Computed values

At the r²SCAN level, PtCoGe (F-43m, cubic) shows a lowest optical phonon at the zone centre (negative if imaginary) of 202.4 cm⁻¹.

According to r²SCAN, Cu6Au5Ga (Cmmm) has a colour CIELAB (L*) of 85, a colour CIELAB (a*) of 5, a colour CIELAB (b*) of 13 and a colour CIELAB (C*) of 14.